1. BaGeS$_3$ [No. 14]: r2SCAN+rVV10 E(VB) − E(VB−1) 0.08 eV
2. Ba2PmPaAs4 [P2/m]: r2SCAN+rVV10 E(VB) − E(VB−1) 0.26 eV